| compound | space group | system | experiment | functional | remark | result |
|---|---|---|---|---|---|---|
| MgB₂C₂ | Pnnm | temperature: 300, mass of: Mg, mass: 9.0 | - | Boltzmann equation in PET-MAD, on a structure that the potential relaxed and DFT didn't, with Mg's mass set to 9 | - | average lattice thermal conductivity at 300 K from the Boltzmann transport equation (machine-learned potential, mass of one element changed) 60.78 W m-1 K-1; phonon thermal conductivity κph in the best heat-conducting direction at 300 K with the mass of one atomic species altered (Boltzmann transport, machine learning interatomic potential) 102.52 W m-1 K-1; smallest principal value of the MLIP-based BTE lattice thermal conductivity tensor at 300 K with the mass of one element artificially altered 17.07 W m-1 K-1; MLIP-BTE phonon thermal conductivity anisotropy factor (highest/lowest direction) at 300 K with one element's atomic mass modified 6.01; directionally averaged lattice thermal conductivity of the isotopically pure crystal at 300 K from the Boltzmann transport equation using a machine-learned interatomic potential, with a modified mass for one element 66.71 W m-1 K-1; mean relative phonon linewidth at 300 K (BTE, machine-learning potential, one element's mass changed) 0.69 % |
| BaPd₂Ga(112̄0) surface | R3̄m | film thickness 13.1 Å | - | SOGGA | - | electron work function 3.13 eV |
| MoRu₂RhAl₂ | P4mm | - | - | SG4 | - | atomic volume 13.5 Å³/atom |
| patronite VS₄(111̄) surface | C2/c | outermost layer 2 S, subsurface S | - | r2SCAN+rVV10 | - | V magnetic moment (topmost sites, within atomic spheres) 0.96 μB |
| Ag₂InBS₄ | I4̄ | - | - | r2SCAN with HSE06 band edges | - | Fermi-level limit for hole doping measured upward from the top of the valence band 0.08 eV; depth of the n-type pinning level below EC 0.87 eV |
| FeNi₄ | Immm | - | FeNi4 (fcc, Fm-3m): saturation magnetisation 1.01 T (290 K) | r2SCAN+SOC | - | spin-only magnetisation 1.23 T |
| LaAu₅S₄ | P1̄ | - | - | r²SCAN | - | conduction-band effective mass 0.42 m0 |
| CsCeS₂F | P2₁/m | - | - | r2SCAN+rVV10 | - | convex hull distance ΔE_hull 56 meV per atom; atomization energy per atom 4.88 eV atom⁻¹; density ρ 3.98 g cm⁻³ |
| Sr(NO3)2 | Pa-3 | Er on Sr's site | - | r2SCAN with HSE06 band edges | further charges may be stable | zero-phonon line energy E_ZPL for capture of a hole by the defect with charge 0 4.13 eV; Franck–Condon relaxation energy on hole trapping by the 0 charge state 2.17 eV; mean phonon energy of the q → q + 1 hole-capture transition with q = 0 81 meV; classical barrier height Eb for nonradiative h⁺ capture at q = 0 0.44 eV; emission peak energy for radiative hole capture in charge state 0 1.96 eV; emission linewidth at 300 K for hole capture by the 0 charge state 1.03 eV |
| PdAs₂ (110) (Pa3̄) grown on NbB₂ (101̄1) (P6/mmm) | - | - | - | r2SCAN+rVV10 | - | interface separation energy 1.94 J m⁻²; minimum atom–atom distance between film and substrate 2.00 Å; work function difference (PdAs₂ minus NbB₂) 0.34 eV |
| TaFeRuGa | F4̄3m | 300 K | - | r²SCAN | - | third- to second-order force ratio F3/F2 in percent at classical thermal displacements 10; four-phonon scattering as a percentage of all scattering of heat-carrying phonons 5; wave-like tunneling share of κL in percent 0.00 |
| Sc₄Rh₃ | R3̄m | - | - | r²SCAN | - | interband part of Im ε(ω) at a photon energy of 0.5 eV 39; interband part of Im ε(ω) at a photon energy of 0.75 eV 36; interband part of Im ε(ω) at a photon energy of 1 eV 40; interband part of Im ε(ω) at a photon energy of 1.25 eV 33; interband part of Im ε(ω) at a photon energy of 1.5 eV 26; interband part of Im ε(ω) at a photon energy of 2 eV 15 |
| CaAu2GeS2Se2 | P21212 | - | - | mBEEF | doubtful: it includes the strain energy of another functional's geometry | formation energy -0.72 eV atom⁻¹ |
| Tl₅I₅Cl | C2/m | - | - | r2SCAN+rVV10 | - | N(EF) including spin-orbit coupling 0.36 per eV per atom |
| RbAg₂TcCl₈ | P1̄ | - | - | r2SCAN+rVV10 | - | computed bandgap energy 0.00 eV |
| AuIn | P2₁/m | - | - | HSE | - | atomic volume 21.3 Å³/atom |
| LaIn₂Sn₂ | Cmcm | - | - | r²SCAN | - | N(EF) 0.60 per eV per atom |
| In₃AlAs₄ | P4̄3m | - | - | r2SCAN+rVV10 and r2SCAN | - | Fröhlich α (electrons) 0.087; electron polaron stabilization energy 2.7 meV; effective mass of the electron polaron 0.053 m0; Fröhlich α (holes) 0.287; E_bind of the hole polaron 8.8 meV |
| Ba₃Hf₂TiO₉ | P3̄m1 | - | - | r2SCAN+rVV10 | - | directionally averaged hole effective mass (harmonic mean) 1.250 m0 |
| Pb₂ZnF₆ | P4₂/ncm | - | - | r2SCAN shifted to the HSE06 gap+SOC | - | long-wavelength limit of the optical refractive index n∞ 1.77; ε∞ 3.13; RI at 589 nm 1.79; double refraction at long wavelengths 0.026; birefringence value (Δn) at λ = 589 nm 0.027; νd 44 |
| SrMgAgSn₂ | I4̄m2 | - | - | r²SCAN | - | rigidity modulus 26.4 GPa; Young's modulus 67.2 GPa; Poisson's ratio σ 0.27; density ρ 5.72 g cm⁻³; bulk modulus B 48.8 GPa; universal elastic anisotropy index 0.13 |
| Hf₇B₆CN₂ | Cmmm | - | - | r²SCAN | - | L* (CIELAB colour) 74; a* coordinate in CIELAB color space 2; CIE b* -4; chroma C* 4 |
| Tl₂NiTiO₆ | C2/m | - | - | r2SCAN+U | - | b-axis hole mass mh,b 1.3 m0; hole eff. mass (20° from ab-plane normal) 7.0 m0 |
| AgAuIn₂O₄ | P6̄m2 | holes | - | r2SCAN+SOC | The undoped crystal's own electrons and holes change the coefficient by 10 μV/K or more up to 10²⁰ per cm³ at 300 K, up to 10²¹ at 600 K and up to 10²¹ at 900 K, and the second set's often at heavier doping and lower temperature too. Those values hang on the overlap, and on giving electrons and holes the same relaxation time. r2SCAN can close a real gap. HSE06 gives these bands a gap of 0.59 eV | Seebeck coefficient (1e+18 cm⁻³ doping, 300 K) 64 μV K⁻¹; Seebeck coefficient (1e+19 cm⁻³ doping, 300 K) 72 μV K⁻¹; Seebeck coefficient (1e+20 cm⁻³ doping, 300 K) 118 μV K⁻¹; Seebeck coefficient (1e+21 cm⁻³ doping, 300 K) 87 μV K⁻¹ |